## YCuW2O8 [P-1], hole transport
HSE06+SOC results
(PF/τ)_max (300 K): 7.3 ×10¹⁰ W/(m K² s)
(PF/τ)_max (600 K): 13 ×10¹⁰ W/(m K² s)
(PF/τ)_max (900 K): 13 ×10¹⁰ W/(m K² s)

## Ba2TbNbO6 [I4/m], hole transport
HSE06 results
(PF/τ)_max (300 K): 36 ×10¹⁰ W/(m K² s)
(PF/τ)_max (600 K): 57 ×10¹⁰ W/(m K² s)
(PF/τ)_max (900 K): 69 ×10¹⁰ W/(m K² s)

## Ba4BiPO [I4mm], conduction electrons
r²SCAN+SOC results
remark: The undoped crystal's own electrons and holes change the coefficient by 10 μV/K or more up to 10¹⁸ per cm³ at 600 K and up to 10¹⁹ at 900 K, and the second set's often at heavier doping and lower temperature too. Those values hang on the gap, and on giving electrons and holes the same relaxation time. r2SCAN usually makes a gap too narrow. HSE06 gives these bands a gap of 0.69 eV
(PF/τ)_max (300 K): 3.5 ×10¹⁰ W/(m K² s)
(PF/τ)_max (600 K): 11 ×10¹⁰ W/(m K² s)
(PF/τ)_max (900 K): 20 ×10¹⁰ W/(m K² s)

## BeZnSn2As4 [I-42m], hole transport
HSE06+SOC results
(PF/τ)_max (300 K): 7.7 ×10¹⁰ W/(m K² s)
(PF/τ)_max (600 K): 27 ×10¹⁰ W/(m K² s)
(PF/τ)_max (900 K): 52 ×10¹⁰ W/(m K² s)

## BaMg2Al2N4 [Cm], conduction electrons
HSE06+SOC results
(PF/τ)_max (300 K): 7.0 ×10¹⁰ W/(m K² s)
(PF/τ)_max (600 K): 22 ×10¹⁰ W/(m K² s)
(PF/τ)_max (900 K): 39 ×10¹⁰ W/(m K² s)

## Sr2AgCuO4 [P4/mmm], hole transport
r²SCAN+SOC results
remark: The undoped crystal's own electrons and holes change the coefficient by 10 μV/K or more up to 10²¹ per cm³ at 300 K, up to 10²¹ at 600 K and up to 10²¹ at 900 K, and the second set's often at heavier doping and lower temperature too. Those values hang on the overlap, and on giving electrons and holes the same relaxation time. r2SCAN can close a real gap. HSE06 gives these bands no gap
(PF/τ)_max (300 K): 0.90 ×10¹⁰ W/(m K² s)
(PF/τ)_max (600 K): 3.5 ×10¹⁰ W/(m K² s)
(PF/τ)_max (900 K): 6.4 ×10¹⁰ W/(m K² s)

## ZrSiO4 [I41/amd], holes
r²SCAN+SOC results
(PF/τ)_max (300 K): 9.8 ×10¹⁰ W/(m K² s)
(PF/τ)_max (600 K): 35 ×10¹⁰ W/(m K² s)
(PF/τ)_max (900 K): 58 ×10¹⁰ W/(m K² s)

## SrAg2Te2 [P-3m1], holes
r²SCAN+SOC results
(PF/τ)_max (300 K, abs(S) ≥ 100 μV/K): 5.3 ×10¹⁰ W/(m K² s)

## CaO, conduction electrons
r²SCAN+SOC results
(PF/τ)_max (300 K): 11 ×10¹⁰ W/(m K² s)
(PF/τ)_max (600 K): 32 ×10¹⁰ W/(m K² s)
(PF/τ)_max (900 K): 58 ×10¹⁰ W/(m K² s)

## CoAuS2 [P6_3/mmc], conduction electrons
HSE06+SOC results
(PF/τ)_max (300 K): 37 ×10¹⁰ W/(m K² s)
(PF/τ)_max (600 K): 93 ×10¹⁰ W/(m K² s)
(PF/τ)_max (900 K): 130 ×10¹⁰ W/(m K² s)

## CuAlTeSe [I2_12_12_1], hole transport
HSE06+SOC results
(PF/τ)_max (300 K): 11 ×10¹⁰ W/(m K² s)
(PF/τ)_max (600 K): 36 ×10¹⁰ W/(m K² s)
(PF/τ)_max (900 K): 59 ×10¹⁰ W/(m K² s)

## YAl7N8 [Cm], hole transport
r²SCAN+SOC results
remark: The holes are so heavy that they may hop rather than move in bands, which the calculation assumes
(PF/τ)_max (300 K): 9.6 ×10¹⁰ W/(m K² s)
(PF/τ)_max (600 K): 11 ×10¹⁰ W/(m K² s)
(PF/τ)_max (900 K): 12 ×10¹⁰ W/(m K² s)

## PtAsP [P2_13], conduction electrons
r²SCAN+SOC results
remark: The undoped crystal's own electrons and holes change the coefficient by 10 μV/K or more up to 10¹⁹ per cm³ at 900 K, and the second set's often at heavier doping and lower temperature too. Those values hang on the gap, and on giving electrons and holes the same relaxation time. r2SCAN usually makes a gap too narrow. HSE06 gives these bands a gap of 1.10 eV
(PF/τ)_max (300 K, abs(S) ≥ 100 μV/K): 6.9 ×10¹⁰ W/(m K² s)

## MgCd4Se5 [R3m], holes
HSE06+SOC results
(PF/τ)_max (300 K, abs(S) ≥ 100 μV/K): 3.1 ×10¹⁰ W/(m K² s)
(PF/τ)_max (600 K, abs(S) ≥ 100 μV/K): 13 ×10¹⁰ W/(m K² s)

## SnGeO3 [R-3], conduction electrons
HSE06+SOC results
(PF/τ)_max (300 K): 19 ×10¹⁰ W/(m K² s)
(PF/τ)_max (600 K): 38 ×10¹⁰ W/(m K² s)
(PF/τ)_max (900 K): 55 ×10¹⁰ W/(m K² s)

## CaGeO3 wollastonite, conduction electrons
r²SCAN+SOC results
(PF/τ)_max (300 K): 2.8 ×10¹⁰ W/(m K² s)
(PF/τ)_max (600 K): 7.7 ×10¹⁰ W/(m K² s)
(PF/τ)_max (900 K): 14 ×10¹⁰ W/(m K² s)